Computed values

* CdMnIn4S8 (P-4, no. 81): r2SCAN+rVV10 magnetic ordering temperature in the mean-field approximation 24 K, Curie-Weiss temperature θCW -30 K, width of the magnon spectrum 2.8 meV, highest magnon speed 2.3 km s⁻¹
* YCoSi (Pnma): DFT (r2SCAN) magnetic ordering temperature in the mean-field approximation 317 K, Curie-Weiss temperature θCW -224 K
* RbMnSb (P4/nmm, no. 129): DFT (r2SCAN) magnetic ordering temperature in the mean-field approximation 750 K, Curie-Weiss temperature θCW -1250 K, width of the magnon spectrum 82 meV, smallest spin wave velocity 6.1 km s⁻¹
* Ti4Pt2Zn5 (P2/m, no. 10): DFT (r2SCAN) magnetic ordering temperature in the mean-field approximation 366 K, Curie-Weiss temperature θCW 299 K, width of the magnon spectrum 484 meV
* TiCrGeC (P-3m1, no. 164): DFT (r2SCAN) magnetic ordering temperature in the mean-field approximation 1100 K, width of the magnon spectrum 400 meV